Calculated properties

Q: What does HSE give for Mg2AlBiO6 in R3?
A: The unit cell volume (hexagonal axes, Z = 3) is 315.3 Å³.